Computed values

Ba2ReNiO6 (Fm-3m, no. 225) by DFT-HSE06 (remark: doubtful) => unit cell volume 519.8 Å³, number of formula units Z 4, volume per atom 12.99 Å³
Na2ThPuF8 (I-4m2, no. 119) by r²SCAN+U => unit cell volume (Z = 2) 358.6 Å³
Li4NCl (R-3m, no. 166) by PET-OMAD-S (machine-learned potential) => unit cell volume (hexagonal axes) 222.2 Å³, number of formula units Z 3
Sc3Zr5N8 (R-3m, no. 166) by DFT-r2SCAN => unit cell volume (hexagonal axes) 565.9 Å³, number of formula units Z 3
ZrNbSi2Sb2 (P4mm, no. 99) by DFT-r2SCAN => unit cell volume 115.7 Å³, number of atoms in the cell 6
BaMgZnGa2 (F222, no. 22) by MACE-MPA-0 (machine-learned potential) => unit cell volume 490.3 Å³, number of formula units Z 4
ZrNb3Al2C2 (P3m1, no. 156) by optB88-vdW => unit cell volume (Z = 1) 122.4 Å³
SrBi2Cu2O4Se2 (I4/mmm, no. 139) by r²SCAN+rVV10 => unit cell volume 394.2 Å³, number of formula units Z 2